Crystal & Symmetry & Theory & Remark & Result \\
\hline
chromium monoxide & Cccm, no. 66 & r2SCAN+U+rVV10 & - & volume of the conventional unit cell 93.04 Å³; number of atoms in the cell 8; volume per atom 11.63 Å³ \\
In3 Sn1 & Pm$\bar{3}$m, no. 221 & DFT-r2SCAN & - & volume of the conventional unit cell 106.2 Å³; number of atoms in the cell 4 \\
Nb2 O6 Ti1 & P4$_{2}$/mnm, no. 136 & r2SCAN+U & - & volume of the conventional unit cell 204.3 Å³; number of formula units Z 2 \\
Ca2 Gd1 Li4 Pb4 Y1 & C2/m, no. 12 & DFT-PBEsol & - & volume of the conventional unit cell (Z = 2) 586.7 Å³ \\
Pb3Cd2S5 & I4/mmm & r2SCAN+rVV10 & - & volume of the conventional unit cell (Z = 2) 478.0 Å³ \\
C$_{13}$H$_{13}$N$_{3}$O$_{4}$ & P2$_{1}$, no. 4 & r2SCAN+rVV10 & - & volume of the conventional unit cell (Z = 2) 594.7 Å³ \\
LaVO3 & Imma & DFT-PBEsol & - & volume of the conventional unit cell 235.8 Å³; number of atoms in the cell 20 \\
Hg1 S3 Te3 Zn5 & P3m1, no. 156 & DFT (LDA) & - & volume of the conventional unit cell (12 atoms) 291.5 Å³ \\
Bi1 Fe1 O6 Tl2 & R3, no. 146 & DFT-r2SCAN & not the ground state & volume of the conventional unit cell (hexagonal axes) 411.6 Å³; number of formula units Z 3 \\
Cs1 O4 Rb2 Re1 & I$\bar{4}$, no. 82 & DFT-r2SCAN & - & volume of the conventional unit cell (16 atoms) 353.6 Å³ \\
C4 Mo1 Nb1 Ta2 & C2/m, no. 12 & DFT-PBEsol & - & volume of the conventional unit cell (Z = 2) 172.3 Å³ \\
Au1 Pt1 Sb2 & P$\bar{3}$m1, no. 164 & WC & - & volume of the conventional unit cell (Z = 1) 88.58 Å³ \\
HfTiCr6C4N4 & P-1 & SevenNet-l3i5 (machine-learned potential) & - & volume of the conventional unit cell 152.7 Å³; number of formula units Z 1 \\
GaGe3N5 & Pm & DFT-r2SCAN & - & volume of the conventional unit cell (54 atoms) 651.8 Å³ \\
Ga2 La1 & P6/mmm, no. 191 & DFT-PBEsol & - & volume of the conventional unit cell (Z = 1) 69.25 Å³; volume per atom 23.08 Å³ \\
S1 Se1 Ti2 & Imma, no. 74 & DFT-HSE06 & doubtful: it relaxed to a cell whose proportions differ from the given one's by over 8% & volume of the conventional unit cell 304.3 Å³; number of formula units Z 4; volume per atom 19.02 Å³ \\
ScMg4 & I4/m & PET-OMAD-S (machine-learned potential) & - & volume of the conventional unit cell (10 atoms) 226.2 Å³ \\
Sr2Ge & Fm-3m & DFT-r2SCAN & - & volume of the conventional unit cell 446.5 Å³; number of atoms in the cell 12 \\
beryllium metaphosphate & I$\bar{4}$2m, no. 121 & r2SCAN+rVV10 & - & volume of the conventional unit cell 542.5 Å³; number of formula units Z 4 \\
beta-V2O5 & P21/m & DFT-r2SCAN & - & volume of the conventional unit cell (14 atoms) 163.0 Å³ \\
Al1 In3 N5 Sc1 & Imm2, no. 44 & r2SCAN+D3(BJ)+SOC & - & volume of the conventional unit cell 281.3 Å³; number of formula units Z 2 \\
Co1 Mn1 Ni4 & Pmmm, no. 47 & DFT-r2SCAN & - & volume of the conventional unit cell (6 atoms) 66.28 Å³ \\
C12H20AuF6N4Sb & P-1 & r2SCAN+rVV10 & - & volume of the conventional unit cell (Z = 1) 418.9 Å³; volume per atom 9.520 Å³ \\
P1 Rh3 Sr4 & Pmm2, no. 25 & r2SCAN+rVV10 & - & volume of the conventional unit cell (8 atoms) 212.2 Å³; volume per atom 26.53 Å³ \\